Simulation summary

Compound; Symmetry; Functional; Result
IrBe2 intermetallic; No. 129; r2SCAN meta-GGA; cell volume (Z = 2) 59.82 Å³
Sc3LiAl2 intermetallic; No. 123; HISS; "conventional cell volume 119.1 Å³; number of atoms in the cell 6"
H1 I1 O1 Zr1; No. 166; DFT-LDA; volume of the conventional unit cell (hexagonal axes, Z = 6) 364.1 Å³
AgCuTiTe3; C2/m; r2SCAN meta-GGA; unit cell volume (24 atoms) 606.0 Å³
chalcopyrite AgGaS2; I-42d; PW91; unit cell volume (Z = 4) 353.3 Å³
orthorhombic Y2W3O12; No. 60; HSE06 hybrid DFT; "volume of the conventional unit cell 1442 Å³; number of formula units Z 4; volume per atom 21.20 Å³"
cesium aluminum silicide (CsAlSi); No. 187; MS2; "unit-cell volume 96.91 Å³; number of atoms in the cell 3"
CoSn2 intermetallic; No. 140; r²SCAN+rVV10; "unit cell volume 213.5 Å³; number of formula units Z 4; volume per atom 17.79 Å³"
Ge2 Mg1 N4 Sn1; No. 8; DFT (PBEsol); "cell volume 213.2 Å³; number of formula units Z 2"
potassium strontium cadmium sulfide (K2SrCd2S4); No. 12; PET-OMat-S+D3(BJ) (machine-learned potential); conventional cell volume (Z = 2) 481.5 Å³
Cd4 S4 Se1 Zn1; No. 160; DFT-LDA; volume of the conventional unit cell (hexagonal axes, 30 atoms) 697.3 Å³
Ni6Zn2N; Fm-3m; HSE06 hybrid DFT; "volume of the unit cell 380.9 Å³; number of formula units Z 4"
sodium lithium niobium oxide (NaLiNb2O6); No. 146; DFT (PBEsol); cell volume (hexagonal axes, 30 atoms) 340.2 Å³
magnesium cadmium tungsten oxide (Mg2CdWO6); No. 44; r2SCAN meta-GGA; "cell volume V 297.9 Å³; number of formula units Z 2; volume per atom 14.90 Å³"
Nb2 S1 Se7 W2; No. 156; PBE+D3(BJ); "cell volume V 240.9 Å³; number of atoms in the cell 12"
rock-salt InN; No. 225; revTPSS; volume of the unit cell (8 atoms) 102.3 Å³